Computed values

Within r2SCAN, Ga2TaNbO8 (#8) (remark: doubtful) is found to have a hole effective mass m_h* harmonically averaged over directions of 2.559 m₀.

strontium orthovanadate (#5) (-1.6% biaxial strain in the (001) plane) was studied in r2SCAN (remark: doubtful), where its hole effective mass m_h* harmonically averaged over directions equals 1.915 m₀.

Ba2CN2BrI (#8) was studied in LDA, where its hole effective mass m_h* harmonically averaged over directions equals 1.456 m₀.

Within TM, In2AlGaSe4 (P1) (+1.6% biaxial strain in the (010) plane) is found to have a hole effective mass m_h* harmonically averaged over directions of 0.321 m₀.

Within r2SCAN, Ge5S2SeTe2 (#107) is found to have a hole effective mass m_h* harmonically averaged over directions of 0.184 m₀ and a median optical transition energy of 1.676 eV.

Tl2HfBr5I (I4mm) was studied in TASK, where its hole effective mass m_h* harmonically averaged over directions equals 0.864 m₀.

Within optPBE-vdW, NaLaTl2I6 (R3) is found to have a hole effective mass m_h* harmonically averaged over directions of 1.510 m₀.

Within PBEsol, InAlPSb (#17) (remark: doubtful: the gap is so narrow that the bands may be inverted) is found to have a hole effective mass m_h* harmonically averaged over directions of 0.115 m₀.

HgCdS2 (#8) was studied in r2SCAN, where its hole effective mass m_h* harmonically averaged over directions equals 0.195 m₀.

Within optB88-vdW, SrTlO6Br (P312) (remark: doubtful) is found to have a hole effective mass m_h* harmonically averaged over directions of 4.967 m₀.

Within PBEsol, LaY2Tl3S3TeSe2 (Cm) is found to have a hole effective mass m_h* harmonically averaged over directions of 0.351 m₀, a G_Hill of 21.15 GPa, a VRH Young's modulus of 54.18 GPa, a maximum phonon frequency at Γ (simulation cell) of 232.1 cm^-1, a mixing enthalpy with respect to Cm La3Tl3S3TeSe2 and Cm Y3Tl3S3TeSe2 of 5.544 meV per atom and an isotropic Poisson ratio (VRH) of 0.281.

InGaAl3P5 (Imm2) was studied in rMS-RPBEl, where its hole effective mass m_h* harmonically averaged over directions equals 0.328 m₀.

Pd2SiS6 (#12) was studied in rev-vdW-DF2, where its hole effective mass m_h* harmonically averaged over directions equals 1.165 m₀ and its median optical transition energy equals 2.224 eV.

K2Li4BiSb (#25) was studied in BLYP (remark: doubtful), where its hole effective mass m_h* harmonically averaged over directions equals 0.276 m₀.

Within PBEsol, Ba3SrLi3AgAs4 (#8) is found to have a hole effective mass m_h* harmonically averaged over directions of 0.230 m₀, a G_Hill of 30.58 GPa, a VRH Young's modulus of 74.10 GPa, a maximum phonon frequency at Γ (simulation cell) of 373.4 cm^-1, a mixing enthalpy with respect to Imm2 Ba4Li3AgAs4 and Imm2 Sr4Li3AgAs4 of 4.208 meV per atom and an isotropic Poisson ratio (VRH) of 0.212.

Within rSCAN, CaBF5 (#31) is found to have a hole effective mass m_h* harmonically averaged over directions of 6.062 m₀.